Calculated properties

Li₂MgGeTe₄ (space group I-4, #82), neutral Ge vacancy (V_{Ge}), 32-atom host supercell, chemical potentials taken from the elemental phases; PBEsol; E_f 2.49 eV
BaMg₄In₈ (space group C2/m, #12), neutral interstitial H (Hᵢ), 26-atom host supercell, chemical potentials taken from the elemental phases; MS1 (remark: doubtful: it includes the strain energy of another functional's geometry); E_f 0.24 eV